First-principles data

crystal	symmetry	method	result
HfGeO4	Pmn21	MACE-MPA-0 (machine-learned potential)	unit cell volume 129.4 Å³; number of atoms in the cell 12
CrB-type CaSi	-	MACE-MPA-0 (machine-learned potential)	unit cell volume 188.8 Å³; number of formula units Z 4
rhombohedral F4GeZn	No. 166	r²SCAN	volume of the unit cell (hexagonal axes) 725.8 Å³; number of formula units Z 9
Mn3Pb	P63/mmc	PBEsol	unit cell volume (Z = 2) 112.3 Å³; volume per atom 14.03 Å³
Nb	Fm-3m	PBE	unit-cell volume (4 atoms) 74.67 Å³
tetragonal AlLiO2	No. 122	r²SCAN	conventional cell volume 161.0 Å³; number of formula units Z 4; volume per atom 10.06 Å³
MnV3Cr3Ru	Pmmm	SevenNet-l3i5 (machine-learned potential)	unit-cell volume 101.5 Å³; number of formula units Z 1
monoclinic Nb2O8TiW	No. 6	PET-OMat-S (machine-learned potential)	volume of the unit cell 143.1 Å³; number of atoms in the cell 12
rhombohedral InNaSe2	No. 166	PET-OMat-S (machine-learned potential)	conventional cell volume (hexagonal axes) 299.6 Å³; number of formula units Z 3; volume per atom 24.97 Å³
NaI	F-43m	PBE	unit cell volume (Z = 4) 367.7 Å³
tetragonal Ni2VZn3	No. 123	PBEsol	unit cell volume (6 atoms) 72.19 Å³
hexagonal TeTl2	No. 194	HSE06+D3	cell volume V 209.0 Å³; number of atoms in the cell 6
cubic AlIn3P4	No. 215	PBE+D3	unit cell volume 198.3 Å³; number of formula units Z 1; volume per atom 24.79 Å³
cubic AlAu4	No. 198	r²SCAN	conventional cell volume 339.6 Å³; number of formula units Z 4; volume per atom 16.98 Å³
rhombohedral Cd3S4TeZn2	No. 160	PBEsol	unit-cell volume (hexagonal axes) 724.8 Å³; number of formula units Z 3; volume per atom 24.16 Å³
trigonal MoReTi	No. 164	r²SCAN	unit cell volume (6 atoms) 91.08 Å³